{"formula": "Ge3SiC", "sg": "Cm", "xc": "MACE-MPA-0 (machine-learned potential)", "unit-cell volume (Z = 4) [Å³]": 347.2}
{"formula": "IrCu2Al", "sg": "R3m", "xc": "PBEsol", "unit-cell volume (hexagonal axes) [Å³]": 303.9, "number of atoms in the cell": 24, "volume per atom [Å³]": 12.66}
{"formula": "CdZn4Te4S", "sg": "Imm2", "xc": "r2SCAN+rVV10", "unit-cell volume (20 atoms) [Å³]": 547.2}
{"formula": "Mg6ZnO7", "sg": "R-3m", "xc": "PW91", "unit-cell volume (hexagonal axes, Z = 3) [Å³]": 411.8}
{"formula": "BaMg2LaCu", "sg": "P4/mmm", "xc": "BEEF-vdW", "unit-cell volume (5 atoms) [Å³]": 157.5}
{"formula": "LiCaCuSi2", "sg": "I-4m2", "xc": "r2SCAN", "unit-cell volume (Z = 2) [Å³]": 169.7, "volume per atom [Å³]": 16.97}
{"formula": "ZrAuGa", "sg": "P63/mmc", "xc": "PBEsol", "unit-cell volume [Å³]": 106.3, "number of atoms in the cell": 6}
{"formula": "Al3Ag", "sg": "Pm-3m", "xc": "optB88-vdW", "unit-cell volume [Å³]": 69.12, "number of formula units Z": 1, "volume per atom [Å³]": 17.28}
{"formula": "rhombohedral ZnIn2S4", "sg": "R3m", "xc": "r2SCAN+rVV10", "unit-cell volume (hexagonal axes, 21 atoms) [Å³]": 472.1, "volume per atom [Å³]": 22.48}
{"formula": "Li2MgI4", "sg": "Cmmm", "xc": "r2SCAN", "unit-cell volume [Å³]": 430.8, "number of atoms in the cell": 14}
{"formula": "Ac2CuSnO6", "sg": "P21/c", "xc": "r2SCAN+rVV10", "unit-cell volume (20 atoms) [Å³]": 268.4}
{"formula": "InGa2As3", "sg": "Cmc21", "xc": "r2SCAN+rVV10", "unit-cell volume (24 atoms) [Å³]": 581.3}
{"formula": "Hg2MgZn3S6", "sg": "Pm", "xc": "PBEsol", "unit-cell volume [Å³]": 261.2, "number of atoms in the cell": 12, "volume per atom [Å³]": 21.77}
{"formula": "half-Heusler MnNiSb", "xc": "LDA", "unit-cell volume (Z = 4) [Å³]": 190.3, "volume per atom [Å³]": 15.86}
{"formula": "TiMnCo4Si2", "sg": "R-3m", "xc": "r2SCAN", "unit-cell volume (hexagonal axes) [Å³]": 271.0, "number of formula units Z": 3}
{"formula": "lead metastannate (PbSnO3)", "sg": "P4mm", "xc": "PET-MAD-S 1.6 (machine-learned potential)", "unit-cell volume [Å³]": 68.93, "number of atoms in the cell": 5}
{"formula": "Er6Ga2Al", "sg": "Pnma", "xc": "r2SCAN+rVV10", "unit-cell volume [Å³]": 877.7, "number of atoms in the cell": 36}
{"formula": "CdS", "sg": "P63mc", "xc": "r2SCAN", "unit-cell volume [Å³]": 407.4, "number of formula units Z": 8, "volume per atom [Å³]": 25.46}
{"formula": "SrLaAuSTe2", "sg": "Cmcm", "xc": "HSE06", "unit-cell volume [Å³]": 701.3, "number of formula units Z": 4}
{"formula": "Bi2CuAlS5", "sg": "Pnma", "xc": "r2SCAN+rVV10", "unit-cell volume [Å³]": 786.2, "number of formula units Z": 4}
{"formula": "Sr3Pd", "sg": "P6322", "xc": "r2SCAN+rVV10", "unit-cell volume (Z = 2) [Å³]": 339.8}
{"formula": "GaAl4P2As3", "sg": "R3m", "xc": "LDA", "unit-cell volume (hexagonal axes) [Å³]": 640.1, "number of atoms in the cell": 30}
{"formula": "NaBaScWO6", "sg": "F-43m", "xc": "vdW-DF2", "unit-cell volume (40 atoms) [Å³]": 557.6}
{"formula": "TiSi3O8", "sg": "Cmmm", "xc": "PET-OMat-S (machine-learned potential)", "unit-cell volume [Å³]": 208.6, "number of formula units Z": 2}
{"formula": "LiSr4BiTe3", "sg": "P-3m1", "xc": "r2SCAN+rVV10", "unit-cell volume (18 atoms) [Å³]": 622.1, "volume per atom [Å³]": 34.56}
{"formula": "Cd3HgSTe2Se", "sg": "Cm", "xc": "PBEsol", "unit-cell volume [Å³]": 483.4, "number of atoms in the cell": 16}
{"formula": "Rb3K3OTe2", "sg": "Fmm2", "xc": "PBEsol", "unit-cell volume [Å³]": 1249, "number of formula units Z": 4}
{"formula": "GaSi2P", "sg": "I-42d", "xc": "HSE06", "unit-cell volume [Å³]": 319.9, "number of formula units Z": 4, "volume per atom [Å³]": 19.99}
{"formula": "Ti2FeN", "sg": "P63/mmc", "xc": "TM", "remark": "doubtful", "unit-cell volume [Å³]": 93.20, "number of atoms in the cell": 8}
{"formula": "L12 TaCo3", "xc": "EAM (force field)", "unit-cell volume (4 atoms) [Å³]": 49.33, "volume per atom [Å³]": 12.33}
{"formula": "In4AsP2Te", "sg": "Cmmm", "xc": "r2SCAN", "unit-cell volume (Z = 2) [Å³]": 375.3}
{"formula": "B2 RuGa", "sg": "Pm-3m", "xc": "r2SCAN0", "unit-cell volume (2 atoms) [Å³]": 26.36, "volume per atom [Å³]": 13.18}